Calculations on PdPt2As2 (space group R-3m) with GGA-PBEsol yield a conventional cell volume (hexagonal axes) of 256.4 Å³ and a number of atoms in the cell of 15.

Calculations on Rb2TlInTe4 (space group I-42m) with r2SCAN+rVV10 yield a cell volume (Z = 2) of 582.1 Å³.

Calculations on ZnTa3B8 (space group P6/mmm) with PET-OMat-S (machine-learned potential) yield a volume of the conventional unit cell (12 atoms) of 111.4 Å³.

With SevenNet-0 (machine-learned potential), we obtain for Y3ZnN (space group Cmcm) a unit-cell volume (20 atoms) of 429.6 Å³.

Calculations on PtNi4Al5 (space group P4/mmm) with GGA-PBE yield a unit cell volume (10 atoms) of 126.4 Å³.

Calculations on Sc2Ti3O9 (space group C2/m) with r2SCAN+rVV10 yield a volume of the conventional unit cell (56 atoms) of 644.0 Å³.

With r²SCAN, we obtain for iridium dioxide (IrO2) (space group P42/mnm) a unit cell volume of 64.55 Å³, a number of atoms in the cell of 6 and a volume per atom of 10.76 Å³.

With MS-B86bl, we obtain for PdIn (space group R-3m) a cell volume (hexagonal axes) of 104.5 Å³ and a number of atoms in the cell of 6.

With PET-OMat-S (machine-learned potential), we obtain for Ag3CuAu2Sn2 (space group Amm2) a unit cell volume (Z = 2) of 299.8 Å³.

With PET-OMat-S (machine-learned potential), we obtain for ScAuTe2 (space group R-3m) a volume of the conventional unit cell (hexagonal axes) of 400.5 Å³ and a number of formula units Z of 3.

With GGA-PBEsol, we obtain for Sn3Si11C2 (space group Cm) a unit cell volume of 618.5 Å³ and a number of formula units Z of 2.

Calculations on PdSeS (space group P21/c) with GGA-PBEsol yield a cell volume of 233.3 Å³ and a number of atoms in the cell of 12.